First-principles data

formula & symmetry & functional & theoretical density [g/cc] & energy above the lowest-energy combination of other phases [meV atom⁻¹] \\
\hline
Li2AlTaO5 & P4/nmm & r2SCAN+D4 & 5.18 & 54 \\